{"formula": "cubic BeHg3Te4", "sg": "P-43m, cubic", "xc": "r2SCAN and r2SCAN+rVV10", "clamped-ion dielectric permittivity ε(∞)": 11.6, "vibrational part of the static dielectric constant": 7.23, "refraction index": 3.40, "n_max − n_min": 0.000, "reflectivity below the band gap": 0.298, "electronic polarizability volume [Å³ per formula unit]": 46.4}
{"formula": "Y6GeS5", "sg": "C2/m", "xc": "r2SCAN", "reflectance at a wavelength of 450 nm [%]": 23, "reflectance at a wavelength of 550 nm [%]": 20, "reflectance at a wavelength of 633 nm [%]": 18, "reflectance at a wavelength of 650 nm [%]": 29}
{"formula": "tetragonal RhFeYSi2", "sg": "I-4m2, tetragonal", "xc": "r2SCAN", "Vzz(Si) [×10²¹ V/m²]": 1.88, "Si-site field-gradient asymmetry parameter": 0.45}
{"formula": "orthorhombic IrRuO4", "sg": "Pmn21, orthorhombic", "xc": "PBEsol", "electronic DOS in a window of about ±0.4 eV centered on the Fermi energy [states/eV per atom]": 0.528}
{"formula": "cubic InZnCoZr", "sg": "F-43m, cubic", "xc": "r2SCAN", "magnetic moment [μB/atom]": 0.00}
{"formula": "rhombohedral BiLa2Te", "sg": "R-3m, rhombohedral", "xc": "r2SCAN+rVV10", "Fermi-level DOS including spin-orbit effects [per eV per atom]": 0.47}
{"formula": "La3PtCu3", "sg": "Imm2", "xc": "r2SCAN", "real part of the dielectric function at 633 nm": -5.4, "optical dielectric constant (imaginary part, 633 nm)": 12}
{"formula": "MgZnSnO4", "sg": "Imma", "xc": "r2SCAN", "ωLO,max [cm-1]": 695}
{"formula": "monoclinic Hf3Sr2O8", "sg": "C2/m, monoclinic", "case": "N_O center, atomic position 4i: 0.1, 0, 0.41", "xc": "r2SCAN with HSE06 band edges", "remark": "further charges may be stable", "N_unpaired (q = +3)": 0.00, "N_unpaired (q = +2)": 1, "N_unpaired (q = 0)": 1, "N_unpaired (q = -1)": 0.00}
{"formula": "monolayer ZrSeS stacked on monolayer WS2", "xc": "r2SCAN+rVV10 with HSE06 band edges", "conduction-band offset (ZrSeS minus WS2) [eV]": -1.03}
{"formula": "orthorhombic ScBa2As2", "sg": "Ibam, orthorhombic", "xc": "r2SCAN", "volume [Å³ per atom]": 32.7}
{"formula": "La4Ni3O12", "sg": "C2/m", "xc": "HSE06", "computed electronic band gap [eV]": 1.87}